DFT results

crystal, symmetry, method, result
half-Heusler ZrCoAs, -, r²SCAN, unit cell volume 195.5 Å³; number of formula units Z 4
Sn₂Ge₂SeTe₃, #6, rev-vdW-DF2, unit cell volume (8 atoms) 230.6 Å³; volume per atom 28.83 Å³